Computed values

## antiperovskite Li3OBr (space group Pm-3m)
PBEsol results
bulk modulus B: 53 GPa

## TlEuOs2O8 (space group C2/c)
r2SCAN results
magnetization M: 0.00 μB/atom

## triclinic Bi$_2$MnS$_4$ (space group P$\bar{1}$, triclinic), iron incorporated on the manganese sublattice (site 2 of 2), substituted fraction x = 1/4
PBEsol+DMFT results
remark: not the ground state
long-time d-shell moment in the paramagnet (maximum over sites): 4.772 Bohr magnetons
maximum short-time (τ = 0) d-shell moment: 4.797 Bohr magnetons

## cubic InRhNiTi (space group F$\bar{4}$3m, cubic)
r2SCAN results
In 5s PDOS per atom integrated over occupied states: 1.2
band center ε_5s − E$_F$ of occupied In states: -6.97 eV
In 5p PDOS per atom integrated over occupied states: 2.6
band center ε_5p − E$_F$ of occupied In states: -3.54 eV

## tetragonal Sn$_4$AuNi (space group P4/mmm, tetragonal)
r2SCAN results
Fermi-level density of states g(E$_F$) in the presence of SOC: 0.44 per eV per atom

## tetragonal Al$_3$Ru$_4$W (space group I4/mmm, tetragonal), -1.5% [100] uniaxial strain
PBEsol results
electronic density of states near the Fermi level (within about 0.2 eV): 0.333 states/eV per atom
tension-positive uniaxial stress: -5.157 GPa

## Sr2Rh3PtGe4 (space group P-4m2)
r2SCAN results
perceptual lightness L*: 76
CIELAB a*: 4
CIELAB b* (+ yellow, − blue): 8
CIELAB chroma C*: 9

## tetragonal In$_2$Ti$_6$N (space group I4/mmm, tetragonal)
r2SCAN results
G: 66.5 GPa
modulus of elasticity: 171 GPa
Poisson's ratio (μ): 0.29
density: 6.07 g/cm^3
bulk modulus: 134 GPa
universal anisotropy index (5G_V/G$_R$ + K$_V$/K$_R$ − 6): 1.2

## rhombohedral Zn$_2$CeRbBr$_8$ (space group R$\bar{3}$, rhombohedral)
r2SCAN+U shifted to the HSE06 gap results
n(E ⊥ c) at 589 nm: 1.76
n$_c$(589 nm): 1.78

## tetragonal WTa$_2$ (space group I4/mmm, tetragonal)
r2SCAN results
imaginary part of the interband dielectric function at 0.5 eV: 38
imaginary part of the interband dielectric function at 0.75 eV: 25
imaginary part of the interband dielectric function at 1 eV: 35
imaginary part of the interband dielectric function at 1.25 eV: 22
imaginary part of the interband dielectric function at 1.5 eV: 15
imaginary part of the interband dielectric function at 2 eV: 18

## tetragonal copper iron sulfide (CuFeS$_2$) (space group I$\bar{4}$2d, tetragonal)
r2SCAN results
average Cu vibrational frequency ω$_{av}$: 124 1/cm
average Fe vibrational frequency ω$_{av}$: 196 1/cm
average S vibrational frequency ω$_{av}$: 267 1/cm

## monoclinic SnMg$_4$Se$_6$ (space group Cc, monoclinic), aluminum incorporated on the tin sublattice
r2SCAN+rVV10 with HSE06 band edges results
unpaired electron count at charge +1: 0.00
unpaired electron count at charge 0: 1
unpaired electron count at charge -1: 0.00

## monoclinic ULaSr$_2$O$_6$ (space group P2$_1$/c, monoclinic)
r2SCAN+U results
E above hull: 0.0 meV atom⁻¹
density: 6.58 g/cm^3

## hexagonal InCu$_3$Au$_2$ (space group P$\bar{6}$2m, hexagonal)
AM05 results
average volume per atom: 15.2 Å^3/atom

## monoclinic Pb$_2$SrO$_2$Te (space group P2$_1$/m, monoclinic)
r2SCAN+SOC results
hole-band spin splitting: 0.00 meV
α (VB spin splitting): 0.00 eV Å
magnitude of the conduction-band spin splitting: 0.00 meV
SOC-induced spin-splitting parameter α (conduction band): 0.00 eV Å

## amorphous YO (atomic ratio Y:O = 40:60), palladium incorporated on the yttrium site, averaged over sites
HSE06 results
remark: this method missed its lab check; a learned potential made the glass
vertical (Franck–Condon) +1 → 0 transition level above the VBM: 3.67 eV
vertical transition level (+1 → 0), depth below the conduction band minimum: 1.53 eV
vertical (Franck–Condon) 0 → -1 transition level above the VBM: 2.98 eV
vertical transition level (0 → -1), depth below the conduction band minimum: 2.22 eV
vertical (Franck–Condon) -1 → 0 transition level above the VBM: 0.40 eV
vertical transition level (-1 → 0), depth below the conduction band minimum: 4.80 eV